DFT results

compound  space group  functional  cohesive energy per atom [eV atom⁻¹]  density ρ [g/cm³]
Ba2S  P4/nmm  r²SCAN+rVV10  4.08  3.92
Ca2La5Y  I4/mmm  r2SCAN meta-GGA  3.44  4.69
Sr5Ca3  P4/mmm  r2SCAN meta-GGA  1.88  2.25